Simulation summary

r2SCAN predicts that SrLaOs2Ir2Si4 in No. 115 has a magnetic moment per formula unit of 0.00 μB.
r2SCAN gives Ca5Sn2As6 in Pbam a magnetic moment per formula unit of 0.00 μB.
r2SCAN+rVV10 gives K3BSe3 in No. 11 a magnetic moment per formula unit of 0.00 μB.
r2SCAN predicts that Sc6CoP2 in No. 189 has a magnetic moment per formula unit of 3.64 μB.